At the GGA-PBEsol level, KV₄O₁₀ (potassium vanadium oxide) (space group Cmcm, orthorhombic) shows a spin moment of V of 0.00 μB.